We ran MACE-MPA-0+D3(BJ) (machine-learned potential) on BaCaTi2O6 (Pmm2) and found that its unit cell volume is 123.5 Å³, its number of formula units Z is 1 and its volume per atom is 12.35 Å³.

When Mg6Al2N (No. 225) is calculated with DFT (PBEsol), the cell volume (36 atoms) is 649.4 Å³.